| Formula | Symmetry | Functional | Calculated band-gap energy [eV] |
|---|---|---|---|
| RbKRhCl6 | P312 | HSE06 | 1.50 |
| Ga2TiO5 | Cmcm | DD-RSH-CAM with spin-orbit coupling | 6.19 |
| Ba2TiS4 | I4/mmm | HSE06 | 0.63 |
| tetragonal V₅RuGa₂ | No. 115 | HSE06 | 0.00 |
| tetragonal UBr₄F | No. 87 | HSE06 | 2.72 |
| Ca2BN2Br | R-3m | HSE06 | 4.17 |
| tetragonal MnFeSbO₆ | No. 102 | HSE06 | 2.97 |
| La2PdPtAu2Al4 | Amm2 | r2SCAN | 0.00 |